Calculated properties

| Compound | Symmetry | Method | Result |
|---|---|---|---|
| SiS2F5 | C2/m | HSE06+D3(BJ) | volume of the unit cell 229.0 Å³; number of formula units Z 2 |
| SrPbBi4O8 | Cm | HSE06+D3 | unit cell volume 517.6 Å³; number of atoms in the cell 28 |
| α-magnesium silver antimonide | - | r²SCAN+rVV10 | volume of the conventional unit cell (48 atoms) 1061 Å³ |
| ZnIn2As2Br2 | Pmn21 | r²SCAN | cell volume 430.2 Å³; number of atoms in the cell 14 |
| cesium silver bismuth chloride double perovskite | - | GGA-PBEsol | cell volume V 1216 Å³; number of formula units Z 4 |
| Ta12GaGe3 | Fm-3 | MACE-MPA-0 (machine-learned potential) | unit cell volume (64 atoms) 1064 Å³; volume per atom 16.63 Å³ |
| ordered ZnTe0.75Se0.25 | P-43m | GGA-PBE | unit cell volume (8 atoms) 223.9 Å³ |
| Mg6Pt2Ag | P-3m1 | HSE12s | unit cell volume 159.9 Å³; number of atoms in the cell 9 |
| NbMoRuCo3 | R3m | GGA-PBEsol | unit cell volume (hexagonal axes) 227.9 Å³; number of atoms in the cell 18 |
| Rb2SnBr2I2 | I4/mmm | HSE | unit-cell volume (Z = 2) 631.4 Å³; volume per atom 45.10 Å³ |
| cubic perovskite SRO | - | HISS | unit-cell volume (Z = 1) 59.27 Å³ |
| Ba2CaPoO6 | R-3 | r²SCANh | volume of the conventional unit cell (hexagonal axes) 470.7 Å³; number of formula units Z 3 |